We ran r²SCAN on Ba₃Zn₂Ge₄ (C2/m) and found that its mean atoms-in-molecules (AIM) basin volume for Ba is 28.7 Å^3, its mean atoms-in-molecules (AIM) basin volume for Zn is 21.0 Å^3 and its mean atoms-in-molecules (AIM) basin volume for Ge is 29.8 Å^3.
When NaTl3Tc2O8 (C2/m) is calculated with r²SCAN, the mean atoms-in-molecules (AIM) basin volume for Na is 8.7 Å^3, the mean atoms-in-molecules (AIM) basin volume for Tl is 27.8 Å^3, the mean atoms-in-molecules (AIM) basin volume for Tc is 11.7 Å^3 and the mean atoms-in-molecules (AIM) basin volume for O is 16.3 Å^3.
We ran r2SCAN+rVV10 on Ba₂Au (C2/m) and found that its mean atoms-in-molecules (AIM) basin volume for Ba is 43.3 Å^3 and its mean atoms-in-molecules (AIM) basin volume for Au is 43.6 Å^3.
When Sc₃Mg₃Ag₂ (Pmmm) is calculated with r²SCAN, the mean atoms-in-molecules (AIM) basin volume for Sc is 14.5 Å^3, the mean atoms-in-molecules (AIM) basin volume for Mg is 13.2 Å^3 and the mean atoms-in-molecules (AIM) basin volume for Ag is 37.8 Å^3.
We ran r2SCAN+U on NaMn(SO₄)₂ (C2/m) and found that its mean atoms-in-molecules (AIM) basin volume for Na is 8.9 Å^3, its mean atoms-in-molecules (AIM) basin volume for Mn is 7.8 Å^3, its mean atoms-in-molecules (AIM) basin volume for S is 3.5 Å^3 and its mean atoms-in-molecules (AIM) basin volume for O is 15.1 Å^3.
We ran r²SCAN on Y₃InO (P4/nmm) and found that its mean atoms-in-molecules (AIM) basin volume for Y is 19.1 Å^3, its mean atoms-in-molecules (AIM) basin volume for In is 43.0 Å^3 and its mean atoms-in-molecules (AIM) basin volume for O is 13.6 Å^3.
When CaMg₆Si₂ (P4/mmm) is calculated with r²SCAN, the mean atoms-in-molecules (AIM) basin volume for Ca is 15.3 Å^3, the mean atoms-in-molecules (AIM) basin volume for Mg is 16.7 Å^3 and the mean atoms-in-molecules (AIM) basin volume for Si is 40.8 Å^3.
When Rb₂Tl₃GaBr₆ (C2/m) is calculated with r2SCAN+rVV10, the mean atoms-in-molecules (AIM) basin volume for Rb is 28.4 Å^3, the mean atoms-in-molecules (AIM) basin volume for Tl is 33.6 Å^3, the mean atoms-in-molecules (AIM) basin volume for Ga is 26.3 Å^3 and the mean atoms-in-molecules (AIM) basin volume for Br is 41.8 Å^3.
We ran r2SCAN+rVV10 on K₆Tl₂Sb₃ (C2/c) and found that its mean atoms-in-molecules (AIM) basin volume for K is 24.7 Å^3, its mean atoms-in-molecules (AIM) basin volume for Tl is 36.9 Å^3 and its mean atoms-in-molecules (AIM) basin volume for Sb is 58.9 Å^3.
We ran r²SCAN on Sc₅Pt₉Ge₇ (P6̄) and found that its mean atoms-in-molecules (AIM) basin volume for Sc is 11.0 Å^3, its mean atoms-in-molecules (AIM) basin volume for Pt is 21.4 Å^3 and its mean atoms-in-molecules (AIM) basin volume for Ge is 15.2 Å^3.
We ran r²SCAN on Sc₂ZrPd₄Si₄ (Immm) and found that its mean atoms-in-molecules (AIM) basin volume for Sc is 10.5 Å^3, its mean atoms-in-molecules (AIM) basin volume for Zr is 15.5 Å^3, its mean atoms-in-molecules (AIM) basin volume for Pd is 18.6 Å^3 and its mean atoms-in-molecules (AIM) basin volume for Si is 16.4 Å^3.
We ran r2SCAN+U on Mn₃Cr₃Sb₂O₁₆ (Cm) and found that its mean atoms-in-molecules (AIM) basin volume for Mn is 6.8 Å^3, its mean atoms-in-molecules (AIM) basin volume for Cr is 7.4 Å^3, its mean atoms-in-molecules (AIM) basin volume for Sb is 9.2 Å^3 and its mean atoms-in-molecules (AIM) basin volume for O is 12.8 Å^3.
When Ti2IrPd2PtAl2 (P-4m2) is calculated with r²SCAN, the mean atoms-in-molecules (AIM) basin volume for Ti is 9.2 Å^3, the mean atoms-in-molecules (AIM) basin volume for Ir is 25.0 Å^3, the mean atoms-in-molecules (AIM) basin volume for Pd is 18.9 Å^3, the mean atoms-in-molecules (AIM) basin volume for Pt is 24.4 Å^3 and the mean atoms-in-molecules (AIM) basin volume for Al is 6.4 Å^3.
We ran r2SCAN+rVV10 on FrTl₄Br₅ (Immm) and found that its mean atoms-in-molecules (AIM) basin volume for Fr is 43.0 Å^3, its mean atoms-in-molecules (AIM) basin volume for Tl is 34.0 Å^3 and its mean atoms-in-molecules (AIM) basin volume for Br is 41.0 Å^3.
We ran r²SCAN on Y₃Co₂Ga₃ (Cmcm) and found that its mean atoms-in-molecules (AIM) basin volume for Y is 16.8 Å^3, its mean atoms-in-molecules (AIM) basin volume for Co is 18.8 Å^3 and its mean atoms-in-molecules (AIM) basin volume for Ga is 23.1 Å^3.
We ran r²SCAN on Co₅NiPt₂ (Pbam) and found that its mean atoms-in-molecules (AIM) basin volume for Co is 10.4 Å^3, its mean atoms-in-molecules (AIM) basin volume for Ni is 10.6 Å^3 and its mean atoms-in-molecules (AIM) basin volume for Pt is 17.1 Å^3.
We ran r²SCAN on CaLaPd₅Si₂ (P4/mmm) and found that its mean atoms-in-molecules (AIM) basin volume for Ca is 13.0 Å^3, its mean atoms-in-molecules (AIM) basin volume for La is 18.5 Å^3, its mean atoms-in-molecules (AIM) basin volume for Pd is 19.8 Å^3 and its mean atoms-in-molecules (AIM) basin volume for Si is 15.6 Å^3.
When La2PtTe (R-3m) is calculated with r2SCAN+rVV10, the mean atoms-in-molecules (AIM) basin volume for La is 23.2 Å^3, the mean atoms-in-molecules (AIM) basin volume for Pt is 34.7 Å^3 and the mean atoms-in-molecules (AIM) basin volume for Te is 41.9 Å^3.
We ran r2SCAN+U on BaVF₄ (Cmcm) and found that its mean atoms-in-molecules (AIM) basin volume for Ba is 24.3 Å^3, its mean atoms-in-molecules (AIM) basin volume for V is 10.0 Å^3 and its mean atoms-in-molecules (AIM) basin volume for F is 14.2 Å^3.
We ran r²SCAN on Sr₂PH (P2₁/c) and found that its mean atoms-in-molecules (AIM) basin volume for Sr is 20.6 Å^3, its mean atoms-in-molecules (AIM) basin volume for P is 43.1 Å^3 and its mean atoms-in-molecules (AIM) basin volume for H is 15.1 Å^3.
When ZrNb₂AlB₈ (P6/mmm) is calculated with r²SCAN, the mean atoms-in-molecules (AIM) basin volume for Zr is 11.7 Å^3, the mean atoms-in-molecules (AIM) basin volume for Nb is 11.8 Å^3, the mean atoms-in-molecules (AIM) basin volume for Al is 4.4 Å^3 and the mean atoms-in-molecules (AIM) basin volume for B is 9.1 Å^3.
We ran r²SCAN on Sc₃CuGa₂ (P4/mmm) and found that its mean atoms-in-molecules (AIM) basin volume for Sc is 11.9 Å^3, its mean atoms-in-molecules (AIM) basin volume for Cu is 22.0 Å^3 and its mean atoms-in-molecules (AIM) basin volume for Ga is 25.4 Å^3.
When SrLaMnRuO₆ (Pc) is calculated with r2SCAN+U, the mean atoms-in-molecules (AIM) basin volume for Sr is 15.6 Å^3, the mean atoms-in-molecules (AIM) basin volume for La is 17.7 Å^3, the mean atoms-in-molecules (AIM) basin volume for Mn is 8.8 Å^3, the mean atoms-in-molecules (AIM) basin volume for Ru is 9.8 Å^3 and the mean atoms-in-molecules (AIM) basin volume for O is 12.4 Å^3.
When BaSc₂As₂ (I4/mmm) is calculated with r2SCAN+rVV10, the mean atoms-in-molecules (AIM) basin volume for Ba is 29.7 Å^3, the mean atoms-in-molecules (AIM) basin volume for Sc is 13.4 Å^3 and the mean atoms-in-molecules (AIM) basin volume for As is 38.4 Å^3.
We ran r2SCAN+rVV10 on C₁₀H₁₀OS (P1̄) and found that its mean atoms-in-molecules (AIM) basin volume for C is 11.2 Å^3, its mean atoms-in-molecules (AIM) basin volume for H is 6.1 Å^3, its mean atoms-in-molecules (AIM) basin volume for O is 13.3 Å^3 and its mean atoms-in-molecules (AIM) basin volume for S is 25.6 Å^3.
When LiIn₂GeBr₅ (Cmc2₁) is calculated with r2SCAN+rVV10, the mean atoms-in-molecules (AIM) basin volume for Li is 3.8 Å^3, the mean atoms-in-molecules (AIM) basin volume for In is 29.5 Å^3, the mean atoms-in-molecules (AIM) basin volume for Ge is 18.2 Å^3 and the mean atoms-in-molecules (AIM) basin volume for Br is 36.7 Å^3.
When Y₂Ni₃Ga₅ (Ibam) is calculated with r²SCAN, the mean atoms-in-molecules (AIM) basin volume for Y is 15.3 Å^3, the mean atoms-in-molecules (AIM) basin volume for Ni is 15.7 Å^3 and the mean atoms-in-molecules (AIM) basin volume for Ga is 17.1 Å^3.
When LaCu₂Sn₂ (C2/m) is calculated with r²SCAN, the mean atoms-in-molecules (AIM) basin volume for La is 23.6 Å^3, the mean atoms-in-molecules (AIM) basin volume for Cu is 16.2 Å^3 and the mean atoms-in-molecules (AIM) basin volume for Sn is 26.0 Å^3.
When KTlUI6 (P-31c) is calculated with r2SCAN+U, the mean atoms-in-molecules (AIM) basin volume for K is 24.5 Å^3, the mean atoms-in-molecules (AIM) basin volume for Tl is 34.5 Å^3, the mean atoms-in-molecules (AIM) basin volume for U is 22.0 Å^3 and the mean atoms-in-molecules (AIM) basin volume for I is 56.6 Å^3.
When Nb₃Mo₄ (R3̄) is calculated with r²SCAN, the mean atoms-in-molecules (AIM) basin volume for Nb is 14.9 Å^3 and the mean atoms-in-molecules (AIM) basin volume for Mo is 17.7 Å^3.
When Hf₄RhZn₃ (P4/mmm) is calculated with r²SCAN, the mean atoms-in-molecules (AIM) basin volume for Hf is 15.7 Å^3, the mean atoms-in-molecules (AIM) basin volume for Rh is 21.9 Å^3 and the mean atoms-in-molecules (AIM) basin volume for Zn is 18.6 Å^3.
We ran r²SCAN on SrMg₂GaSi (I4mm) and found that its mean atoms-in-molecules (AIM) basin volume for Sr is 20.4 Å^3, its mean atoms-in-molecules (AIM) basin volume for Mg is 8.0 Å^3, its mean atoms-in-molecules (AIM) basin volume for Ga is 39.2 Å^3 and its mean atoms-in-molecules (AIM) basin volume for Si is 40.2 Å^3.